| Formula | Space group | Theory | Result |
|---|---|---|---|
| KPdF<sub>3</sub> | Pnma, no. 62 | r2SCAN meta-GGA | max. AM spin splitting 0.04 eV; average AM spin splitting 0.003 eV |
| LiNiF3 | R3c | r2SCAN+U | max. AM spin splitting 0.11 eV; energy of the lowest non-altermagnetic order relative to the lowest altermagnetic order 6.5 meV per magnetic atom |
| CsMnWCl<sub>7</sub> | P4<sub>2</sub>/mmc, no. 131 | r2SCAN+rVV10 | max. AM spin splitting 0.29 eV; average AM spin splitting 0.041 eV; energy of the lowest non-altermagnetic order relative to the lowest altermagnetic order 4.0 meV per magnetic atom |
| CuNiCl3 | Cmc21 | r2SCAN+U | max. AM spin splitting 0.07 eV; average AM spin splitting 0.005 eV; energy of the lowest non-altermagnetic order relative to the lowest altermagnetic order 1.8 meV per magnetic atom |
| Ba4Cu2HgZnO8 | I4/mmm | r2SCAN meta-GGA | max. AM spin splitting 0.17 eV; average AM spin splitting 0.038 eV; energy of the lowest non-altermagnetic order relative to the lowest altermagnetic order 4.5 meV per magnetic atom |
| AgFeBr<sub>4</sub> | P-42c, no. 112 | r2SCAN+U+rVV10 | max. AM spin splitting 0.38 eV; average AM spin splitting 0.052 eV; energy of the lowest non-altermagnetic order relative to the lowest altermagnetic order 1.3 meV per magnetic atom |
| monoclinic RbAgCuF6 | C2/c | r2SCAN meta-GGA | max. AM spin splitting 0.13 eV; average AM spin splitting 0.031 eV; energy of the lowest non-altermagnetic order relative to the lowest altermagnetic order 10.5 meV per magnetic atom |
| MgFe3O2(PO4)2 | P21/c | r2SCAN+U | max. AM spin splitting 0.13 eV; average AM spin splitting 0.018 eV; energy of the lowest non-altermagnetic order relative to the lowest altermagnetic order 1.7 meV per magnetic atom |